formula; symmetry; theory; result
CdGe15F32; #1; r2SCAN+D4; "cell volume 761.3 Å³; number of formula units Z 1"
LaAcPt2Ge6; #99; DFT (r2SCAN); "cell volume 207.1 Å³; number of atoms in the cell 10"